{"formula": "Ti10RhSb5", "sg": "I422", "xc": "r²SCAN", "N(E_F) including spin-orbit coupling [per eV per atom]": 0.71}
{"formula": "PtNi3", "sg": "No. 139", "xc": "r²SCAN", "N(E_F) including spin-orbit coupling [per eV per atom]": 1.26, "cohesion energy calculated with SO coupling [eV/atom]": 4.80}
{"formula": "ZnPtSr3", "sg": "No. 11", "xc": "r²SCAN", "N(E_F) including spin-orbit coupling [per eV per atom]": 0.81}
{"formula": "Hf3Ti4Bi2", "sg": "C2/m", "xc": "r²SCAN", "N(E_F) including spin-orbit coupling [per eV per atom]": 0.69}
{"formula": "Ba5Pt5Zn2", "sg": "C2/m", "xc": "r²SCAN", "N(E_F) including spin-orbit coupling [per eV per atom]": 0.26}
{"formula": "AlIrV6", "sg": "No. 38", "xc": "r²SCAN", "N(E_F) including spin-orbit coupling [per eV per atom]": 0.41, "cohesion energy calculated with SO coupling [eV/atom]": 5.06}
{"formula": "BiGa3Au4Ca2", "sg": "No. 115", "xc": "r²SCAN", "N(E_F) including spin-orbit coupling [per eV per atom]": 0.43}
{"formula": "filled skutterudite Ir4BaAs12", "xc": "r²SCAN", "N(E_F) including spin-orbit coupling [per eV per atom]": 0.51}
{"formula": "Y2NiAu", "sg": "Amm2", "xc": "r²SCAN", "N(E_F) including spin-orbit coupling [per eV per atom]": 0.59}
{"formula": "YAu3Ga2", "sg": "C2/m", "xc": "r²SCAN", "N(E_F) including spin-orbit coupling [per eV per atom]": 0.35}
{"formula": "TaTiSb", "sg": "No. 139", "xc": "r²SCAN", "N(E_F) including spin-orbit coupling [per eV per atom]": 0.56}
{"formula": "SnZnAg2Te3S", "sg": "No. 8", "xc": "r²SCAN+rVV10", "N(E_F) including spin-orbit coupling [per eV per atom]": 0.003}